Computed values

half-Heusler TiCoSb / PBEsol / unit cell volume: 196.9 Å³ / number of formula units Z: 4 / volume per atom: 16.41 Å³
full-Heusler Co₂VGa / r²SCAN+rVV10 / volume of the unit cell: 185.3 Å³ / number of atoms in the cell: 16 / volume per atom: 11.58 Å³
tetragonal Sr₃Hf₂ZrO₉ (strontium hafnium zirconium oxide) [P4/mmm] / r2SCAN / unit cell volume: 209.8 Å³ / number of atoms in the cell: 15
monoclinic Ca₂Rh₃Ga₉ intermetallic [C2/c] / r2SCAN / volume of the conventional unit cell: 938.0 Å³ / number of formula units Z: 4 / volume per atom: 16.75 Å³
tetragonal CaBe₂N₂ (calcium beryllium nitride) [I4/mcm] / r2SCAN / unit cell volume (20 atoms): 210.4 Å³
tetragonal KInTe₂ (potassium indium telluride) [I4/mcm] / B3PW91 / unit cell volume: 575.9 Å³ / number of atoms in the cell: 16 / volume per atom: 36.00 Å³
Sr2MgMoO6 [I4/m] / AM05 / cell volume V: 245.7 Å³ / number of formula units Z: 2
orthorhombic GdCd₅ intermetallic [Cmmm] / r2SCAN / conventional cell volume: 277.2 Å³ / number of atoms in the cell: 12
orthorhombic CuSe / PBEsol / unit cell volume (24 atoms): 456.7 Å³
TiGeO4 [Cmmm] / r2SCAN / cell volume: 119.1 Å³ / number of atoms in the cell: 12
cubic NiSc intermetallic [Pm3̄m] / PBEsol / volume of the unit cell (Z = 1): 30.49 Å³
hexagonal SrPtCu₄ intermetallic [P6̄m2] / GAM / volume of the unit cell: 106.7 Å³ / number of formula units Z: 1
cubic Tl₃TaS₄ (thallium tantalum sulfide) [I4̄3m] / r2SCAN / volume of the conventional unit cell: 464.8 Å³ / number of formula units Z: 2 / volume per atom: 29.05 Å³
GaAlSb2 [R3m] / PET-MAD-S 1.6 (machine-learned potential) / unit cell volume (hexagonal axes): 350.9 Å³ / number of formula units Z: 3 / volume per atom: 29.24 Å³
γ-MgH₂ / vdW-DF3-opt2 / cell volume V (Z = 4): 119.1 Å³
AuAgCu [Imm2] / HSE06 / conventional cell volume: 95.19 Å³ / number of atoms in the cell: 6
GaS [P63mc] / PET-MAD-S 1.6+D3(BJ) (machine-learned potential) / unit-cell volume (16 atoms): 342.0 Å³ / volume per atom: 21.37 Å³
orthorhombic Ta₂NiB₂ (tantalum nickel boride) [Immm] / r2SCAN / conventional cell volume: 109.9 Å³ / number of formula units Z: 2
ScAlP2 [R-3m] / PET-OMAD-S (machine-learned potential) / volume of the conventional unit cell (hexagonal axes, Z = 3): 205.2 Å³
orthorhombic YAgCuIn intermetallic [Imm2] / PET-MAD-S 1.6 (machine-learned potential) / unit cell volume: 157.4 Å³ / number of atoms in the cell: 8
rhombohedral CaCd₂ZnTe₄ (calcium cadmium zinc telluride) [R3m] / SevenNet-l3i5+D3(BJ) (machine-learned potential) / volume of the unit cell (hexagonal axes): 834.9 Å³ / number of atoms in the cell: 24
orthorhombic HfTi₂GeO₈ [Cmm2] / r2SCAN / unit cell volume (24 atoms): 256.1 Å³
orthorhombic NbO₂F [Amm2] / PBEsol / unit cell volume: 238.2 Å³ / number of formula units Z: 4
Mn2Pt6Ni [Fmmm] / MACE-MPA-0 (machine-learned potential) (remark: not the ground state) / unit cell volume: 533.7 Å³ / number of atoms in the cell: 36
PbNbNO2 [P4/mmm] / r2SCAN / cell volume (Z = 1): 66.92 Å³
monoclinic ZnCdS₂ (zinc cadmium sulfide) [Cm] / r2SCAN / unit cell volume: 535.5 Å³ / number of atoms in the cell: 24
tetragonal VPt₂ intermetallic [I4/mmm] / LDA / cell volume: 85.76 Å³ / number of atoms in the cell: 6
tetragonal Ta₂TiMo₅ intermetallic [I4/mmm] / PBEsol / cell volume V (Z = 2): 252.5 Å³
LuSb2O4Cl [P4/mmm] / WC / cell volume V: 119.5 Å³ / number of formula units Z: 1 / volume per atom: 14.94 Å³
orthorhombic ScInGe (scandium indium germanide) [Cmcm] / r2SCAN / volume of the unit cell: 249.6 Å³ / number of atoms in the cell: 12
cubic Nb₂CuAl₃ intermetallic [P4₃32] / r2SCAN / cell volume V: 361.4 Å³ / number of formula units Z: 4
orthorhombic Fe₃Ni₃Ga₂ intermetallic [Fmmm] / PET-OMat-S (machine-learned potential) (remark: doubtful: it relaxed to a cell whose proportions differ from the given one's by over 8%) / unit cell volume: 380.2 Å³ / number of atoms in the cell: 32